Calculated properties

crystal	functional	unit cell volume (8 atoms) [Å³]	volume per atom [Å³]
B1 indium nitride	PBE	104.6	13.07